Crystal, Symmetry, System, Theory, Remark, Result
Bi₂GaIn₈, "C2/m, No. 12", -, DFT-r2SCAN, -, mean atoms-in-molecules (AIM) basin volume for In 27.4 Å³; mean atoms-in-molecules (AIM) basin volume for Ga 21.7 Å³; mean atoms-in-molecules (AIM) basin volume for Bi 34.3 Å³
NbLi₃Se₂Te₂, "Cmm2, No. 35", -, DFT-PBEsol, -, frequency of the lowest Γ-point optical mode (negative values denote imaginary frequencies) 33.41 cm-1
CoLaH₅, "Immm, No. 71", under 4 GPa, DFT-r2SCAN, -, lattice parameter a 3.760 Å; lattice parameter b 4.769 Å; c-axis lattice parameter 6.593 Å; crystallographic density D_x 5.699 g cm⁻³; average nearest-neighbor distance 1.706 Å; minimum first-shell coordination distance d_min of H 1.536 Å
In₂Tl₃KBr₆, "C2/m, No. 12", -, r²SCAN+rVV10, -, mean atoms-in-molecules (AIM) basin volume for K 21.6 Å³; mean atoms-in-molecules (AIM) basin volume for Tl 33.0 Å³; mean atoms-in-molecules (AIM) basin volume for In 31.7 Å³; mean atoms-in-molecules (AIM) basin volume for Br 40.4 Å³
SrTa4O11, P6322, -, DFT-r2SCAN, -, dω/dP of the highest-frequency phonon 4.8 cm-1/GPa; mode Grüneisen parameter of the highest-frequency phonon 0.98; lowest mode gamma of vibrations at 50 cm-1 or higher -2.0; bulk modulus B 185 GPa
C10H22Cl2N2O4, P-1, -, r²SCAN+rVV10, -, C 2p orbital occupancy per atom 2.8; DOS-weighted average of E − E_VBM over occupied C 2p states -4.56 eV; H 1s orbital occupancy per atom 0.6; DOS-weighted average of E − E_VBM over occupied H 1s states -5.16 eV; O 2p orbital occupancy per atom 4.7; DOS-weighted average of E − E_VBM over occupied O 2p states -2.36 eV
Ir₂YO₆, "P3̄1m, No. 162", -, DFT-r2SCAN, -, atomic volume 12.5 Å^3/atom
rhombohedral lanthanum aluminium oxide, -, Hf–Hf complex (Hf_Al–Hf_Al), DFT-r2SCAN, -, pairing energy for Hf_Al⁺¹ + Hf_Al⁺¹ → (Hf_Al-Hf_Al)⁺² (isolated defects minus complex) -0.26 eV
sinoite (disilicon dinitride oxide), -, Si monovacancy, DFT-HSE06, a lower state of v_Si(+1) may be missing; v_Si can rearrange into a lower defect, transition level ε(0/+1) measured from the VBM 1.24 eV; donor ionization energy (0/+1) 5.36 eV
"F-43m GaP(111)B on P-3m1 Ho2O2Se(0001), fit 2", -, -, r²SCAN+rVV10, -, work of separation W_sep 1.07 J m-2; shortest interatomic distance across the interface 1.83 Å; interface dipole 0.295 eV
GdAu, Cmcm, "(010) surface, ending in Gd over Au", DFT-r2SCAN, -, WF 3.17 eV
AlTi₄C₂S, "P6̄m2, No. 187", -, DFT-r2SCAN, "metallic, and in good metals electrons carry most of the heat", electronic heat conductivity λ_e at 300 K by the Wiedemann–Franz–Lorenz law 42 W/m-K; bulk modulus divided by modulus of rigidity 1.22; longitudinal sound velocity v_L 8.87 km/s; sound velocity v_T (shear mode) 5.55 km/s; mean sound velocity v_m 6.12 km/s; T_Debye 771 K; minimum lattice thermal conductivity 2.0 W/m-K
Cmc21 SrBi2Ta2O9(100) on I4/mmm Sr3Ti2O7(001), -, -, r²SCAN+rVV10, -, work of separation W_sep 1.51 J m-2; shortest interatomic distance across the interface 2.17 Å; interface dipole 3.21 eV
Ir₂CoMo, "Cmcm, No. 63", -, DFT-r2SCAN, -, Mo–Ir nearest-neighbor distance 2.61 Å; Co–Ir nearest-neighbor distance 2.63 Å
GaZnPt, "P4/nmm, No. 129", -, DFT-r2SCAN, -, lightness (L*) 91; CIE a* -1; color parameter b* 12; C* 12
Sn₂Mg₄BaSi, "P4/mmm, No. 123", -, DFT-HSE06, -, frequency of the lowest Γ-point optical mode (negative values denote imaginary frequencies) 54.64 cm-1
MnFe6Ge6, P6/mmm, -, DFT-r2SCAN, -, ε_2^inter(0.5 eV) 57; ε_2^inter(0.75 eV) 41; ε_2^inter(1 eV) 43; ε_2^inter(1.25 eV) 31; ε_2^inter(1.5 eV) 24; ε_2^inter(2 eV) 18
TaHfScO₆, "P4₂nm, No. 102", "neutral Hf monovacancy, calculated in a cell of 36 atoms", DFT-r2SCAN, -, mean outward NN displacement Δr around the defect 0.210 Å; maximum host-atom displacement 0.718 Å
Li2ZnGeO4, Pc, at 600 K, DFT-r2SCAN, -, cubic force at classical thermal amplitudes (% of harmonic) 25; percentage contribution of four-phonon processes to the scattering of heat-carrying phonons 9; percentage of κ_lat carried by phonon coherences 7
InPdTi, "Cmcm, No. 63", at the lattice parameters of HfPdIn, HISS, -, net magnetic moment μ 0.45 Bohr magnetons per atom
tantalum(IV) telluride, "P6₃/mmc, No. 194", layer: kind 2 of 2, DFT-HSE06, -, calculated band gap of the monolayer 0.57 eV
Pb₄MgS₅, "R3̄m, No. 166", -, MACE-MPA-0 (machine-learned potential), -, frequency of the lowest Γ-point optical mode (negative values denote imaginary frequencies) 27.04 cm-1
Pb₂RbCs₂Cl₇, "I4/mmm, No. 139", -, r²SCAN+rVV10, -, electron effective mass m* 0.43 mₑ
Ruddlesden-Popper Zn₂K₃F₇, -, +0.8% (100) biaxial strain, DFT-PBEsol, -, frequency of the lowest Γ-point optical mode (negative values denote imaginary frequencies) 62.57 cm-1; average high-frequency dielectric constant 2.291; orientationally averaged refractive index in the long-wavelength limit 1.514